{"compound": "TaTi3P2", "space_group": "I4mm", "method": "DFT (r2SCAN)", "remark": "doubtful: the average over energy may be far from the value at the Fermi level itself, and can even change the other way", "density of states within about 0.2 eV of the Fermi level [states/eV per atom]": 0.534}
{"compound": "Pt2CuAl", "space_group": "P2/m", "system": "+2% uniaxial strain along [001]", "method": "TPSS", "density of states within about 0.2 eV of the Fermi level [states/eV per atom]": 0.476, "mean Fermi velocity [10⁵ m/s]": 5.192}
{"compound": "TaTi4CN4", "space_group": "P3m1", "method": "DFT (PBEsol)", "remark": "doubtful: the run may have ended in a false, metastable or unconverged electronic or spin state", "density of states within about 0.2 eV of the Fermi level [states/eV per atom]": 0.751, "spin polarisation near the Fermi level [%]": 5.99, "largest spin moment on one atom [μB]": 0.204}
{"compound": "In3Lu4Ga", "space_group": "P4/mmm", "method": "DFT (r2SCAN)", "density of states within about 0.2 eV of the Fermi level [states/eV per atom]": 0.635}
{"compound": "Al3GaS4Te2", "space_group": "Cm", "method": "DFT (PBEsol)", "density of states within about 0.2 eV of the Fermi level [states/eV per atom]": 0.050}
{"compound": "Cu2InSe2S", "space_group": "Cc", "system": "(010) face, 17.6 Å film", "method": "DFT (r2SCAN)", "density of states within about 0.2 eV of the Fermi level [states/eV per atom]": 0.576}
{"compound": "NiO2", "space_group": "Fm-3m", "method": "rVV10", "density of states within about 0.2 eV of the Fermi level [states/eV per atom]": 0.838, "mean Fermi velocity [10⁵ m/s]": 2.479, "energy relative to the P-3m1 structure [meV/atom]": 427.1}
{"compound": "Rh3NiGa2", "space_group": "P-3m1", "system": "-2% uniaxial strain along [1-100]", "method": "DFT (r2SCAN)", "density of states within about 0.2 eV of the Fermi level [states/eV per atom]": 0.469, "spin polarisation near the Fermi level [%]": -53.13, "largest spin moment on one atom [μB]": 0.982, "energy relative to the unstrained cell [meV/atom]": 4.230, "uniaxial stress, positive in tension [GPa]": -4.380}
{"compound": "ScInSb2Te6", "space_group": "R3m", "method": "r2SCAN+rVV10", "density of states within about 0.2 eV of the Fermi level [states/eV per atom]": 0.170}
{"compound": "CSi3", "space_group": "Pmmn", "method": "SCAN+rVV10", "density of states within about 0.2 eV of the Fermi level [states/eV per atom]": 0.048}
{"compound": "Ba2IrPtSe6", "space_group": "Fm-3m", "method": "MS0", "remark": "doubtful", "density of states within about 0.2 eV of the Fermi level [states/eV per atom]": 1.120}
{"compound": "Ir7Pd2", "space_group": "P-62m", "system": "on the lattice of Ni7Pd2", "method": "DFT (LDA)", "density of states within about 0.2 eV of the Fermi level [states/eV per atom]": 0.944}
{"compound": "AlB2-type HfB2", "system": "+2.25% biaxial strain in the (10-10) plane", "method": "WC", "density of states within about 0.2 eV of the Fermi level [states/eV per atom]": 0.097, "energy relative to the unstrained cell [meV/atom]": 18.61, "mean in-plane stress, positive in tension [GPa]": 13.13}
{"compound": "hexagonal Ni3In", "system": "-0.8% uniaxial strain along [1-100]", "method": "WC", "density of states within about 0.2 eV of the Fermi level [states/eV per atom]": 1.106, "spin polarisation near the Fermi level [%]": -40.81, "largest spin moment on one atom [μB]": 0.193}
{"compound": "Y2TeS", "space_group": "P63/mmc", "system": "(11-20) face, 8.0 Å film", "method": "DFT (LDA)", "density of states within about 0.2 eV of the Fermi level [states/eV per atom]": 0.773}
{"compound": "InGa2Al", "space_group": "Pmmm", "method": "TM", "density of states within about 0.2 eV of the Fermi level [states/eV per atom]": 0.415, "mean Fermi velocity [10⁵ m/s]": 10.23}